| crystal | space group | theory | result |
|---|---|---|---|
| spinel Cu2GeO4 | I41/amd | DFT (r2SCAN) | shear modulus μ 55 GPa; elastic modulus (E) 142 GPa |
| tetragonal SnY2LaC | P4/mmm | DFT (r2SCAN) | shear modulus μ 55.8 GPa; elastic modulus (E) 135 GPa; transverse contraction ratio 0.21; density 5.89 g cm⁻³; modulus of hydrostatic compression 77.5 GPa; universal elastic anisotropy index 0.25 |